LaPt4Ni in P6/mmm by PET-OMat-S (machine-learned potential) => conventional cell volume 216.4 Å³, number of atoms in the cell 12, volume per atom 18.03 Å³
B₅P₂As₂Sb in R3m by DFT (PBEsol) => cell volume (hexagonal axes, 30 atoms) 406.7 Å³, volume per atom 13.56 Å³
TaTi₂W₃C₃ in P3m1 by PET-OMat-S (machine-learned potential) => volume of the unit cell 116.2 Å³, number of formula units Z 1
BaMgS2O8 in R-3 by PET-MAD-S 1.6+D3(BJ) (machine-learned potential) => volume of the unit cell (hexagonal axes, Z = 3) 448.0 Å³
SrRhSb in P-6m2 by DFT-LDA => volume of the conventional unit cell 74.88 Å³, number of formula units Z 1, volume per atom 24.96 Å³
magnesium chromate in Cmcm by r2SCAN+U => unit cell volume 289.4 Å³, number of atoms in the cell 24
PbZnTe2 in P-6m2 by rev-vdW-DF2 => volume of the conventional unit cell (Z = 2) 308.3 Å³
Ga₅C₄ in P2₁/c by r2SCAN meta-GGA => unit cell volume (Z = 8) 1117 Å³
K2NaInBi2 in Ibam by r2SCAN+rVV10 => unit cell volume 852.0 Å³, number of formula units Z 4
In2GaSb3 in P3m1 by RPBE => unit cell volume (Z = 1) 216.1 Å³
SnSe in I4mm by r2SCAN+rVV10 => unit-cell volume 107.7 Å³, number of formula units Z 2
Ba3Cd2Bi3 in P-4m2 by PET-OMAD-S (machine-learned potential) => unit cell volume 294.9 Å³, number of atoms in the cell 8
Ti₃Pd₄ in I4/mmm by r2SCAN meta-GGA => volume of the conventional unit cell 217.2 Å³, number of atoms in the cell 14, volume per atom 15.52 Å³
HgFePuO₆ in P3̄1c by r2SCAN+U => cell volume V 238.7 Å³, number of atoms in the cell 18
TiPt₃Si₄ in Pm by LAK => cell volume V (Z = 1) 124.8 Å³
TlLi₃Se₂ in Cmme by DFT (PBEsol) => unit cell volume (24 atoms) 742.0 Å³
SrRhSn in P4/nmm by r2SCAN meta-GGA => unit cell volume 155.1 Å³, number of atoms in the cell 6
InGa3As2P2 in Amm2 by DFT (PBEsol) => cell volume 362.5 Å³, number of formula units Z 2
TiMo2B4 in Immm by DFT-LDA => unit cell volume 128.6 Å³, number of formula units Z 2
SrCaAs4 in C2/m by PET-MAD-S 1.6 (machine-learned potential) => unit cell volume (12 atoms) 298.5 Å³
W₂IrAg in Pmmm by vdW-DF3-opt2 => unit cell volume (4 atoms) 61.80 Å³
Ag₂SnTe₃ in Fddd by r2SCAN+rVV10 => unit cell volume (96 atoms) 2510 Å³, volume per atom 26.15 Å³
PbCdGeS4 in I-4 by DFT (PBEsol) => unit cell volume (14 atoms) 380.6 Å³, volume per atom 27.18 Å³
Mn₃AsC in Pm3̄m by DFT (PBE) (remark: not the ground state) => volume of the unit cell (Z = 1) 55.19 Å³
gamma′-Cu₃Al by DFT (PBEsol) => cell volume 95.87 Å³, number of formula units Z 2, volume per atom 11.98 Å³
RuCoSi₄ in P4/mmm by PET-OMat-S (machine-learned potential) => conventional cell volume (Z = 1) 84.43 Å³
pyrochlore lutetium titanate by DFT (PBE) => volume of the conventional unit cell (Z = 8) 1029 Å³
Cd₂ZnS₃ in Cmc2₁ by r2SCAN+rVV10 => cell volume 550.6 Å³, number of atoms in the cell 24, volume per atom 22.94 Å³
bismuth telluride in R3̄m by PBE+D3(BJ) => volume of the conventional unit cell (hexagonal axes, Z = 3) 503.8 Å³
Mn3Fe in I4/mmm by PET-OMat-S (machine-learned potential) => unit cell volume 180.3 Å³, number of atoms in the cell 16, volume per atom 11.27 Å³
Ba₈Bi₄O₁₇ in Cm by r2SCAN+rVV10 => volume of the conventional unit cell (58 atoms) 1028 Å³
ordered LiCaAs₀.₅P₀.₅ in P4̄m2 by r2SCAN meta-GGA => cell volume V 141.8 Å³, number of atoms in the cell 6